First-principles data

We ran r2SCAN on Fe3NiAs4 [Pm] and found that its B0 is 100 GPa.
We ran r2SCAN on Th3Ir2Ge4 [C2/m] and found that its Th 6d partial density of states at the Fermi level per eV per Th atom is 0.40, its Th 5f partial density of states at the Fermi level per eV per Th atom is 0.13, its Ir 5d partial density of states at the Fermi level per eV per Ir atom is 0.24, its Ge 4s partial density of states at the Fermi level per eV per Ge atom is 0.013 and its Ge 4p partial density of states at the Fermi level per eV per Ge atom is 0.15.
We ran r2SCAN+rVV10 on triclinic Sn2(PO4)Cl [P-1] and found that its theoretical energy gap is 3.51 eV.
We ran HSE06 on tetragonal In2SbP [I-42d] and found that its total magnetic moment per atom is 0.00 μB/atom.
When rhombohedral AgSb2Te4 [R-3m] is calculated with r2SCAN+rVV10, the shear modulus μ is 15.5 GPa, the elastic modulus is 40.9 GPa, the transverse contraction ratio is 0.32, the density ρ is 6.84 g/cm3, the bulk modulus B is 35.4 GPa and the elastic anisotropy index Aᵁ is 0.80.
When monoclinic BaCF [C2/m] is calculated with PET-MAD-S 1.6 (machine-learned potential), the lowest q = 0 optical phonon frequency ν_opt (minus sign if imaginary) is 61.01 cm-1.
We ran r2SCAN on tetragonal Ba5GaSi2 [I4/mcm] and found that its interstitial electron count per f.u. is 0.03.
We ran r2SCAN on a (102)-oriented tetragonal BaRhPdInPb surface [P4/nmm] and found that its workfunction is 3.66 eV.
We ran r2SCAN on tetragonal RbCuMnS2 [I-4m2] and found that its principal component of the electric field gradient at the sulfur site is 2.40 ×10²¹ V/m², its asymmetry parameter of the electric field gradient at S is 0.03, its absolute value of the nuclear quadrupole coupling constant of sulfur is 4.03 MHz and its highest ν_NQR(S) is 2.02 MHz.
When a neutral Ta vacancy (site 1 of 2) in Ta2W2SSe7 [P3m1] (48-atom cell) is calculated with optB88-vdW, the density of states within about 0.4 eV of the Fermi energy is 0.327 states/eV per atom.
When antimony at the germanium position (Sb(Ge)) in tetragonal Hg2GeSiAs4 [I-4] (in the growth limit that most favours this defect) is calculated with r2SCAN+rVV10 with HSE06 band edges, the formation energy (EF = Eg/2) is 0.40 eV.
When Ag4GeO4 [P-1] is calculated with r2SCAN shifted to the HSE06 gap, the theoretical excess of the optical onset over the energy gap is 0.49 eV, the direct-transition absorption onset at α = 10 × 10⁴ cm⁻¹ is 2.62 eV, the absorption coefficient at 589 nm from direct transitions is 5.0 per μm and the η_max of an ideal 0.5 μm thick solar cell (direct transitions only) is 22.3 %.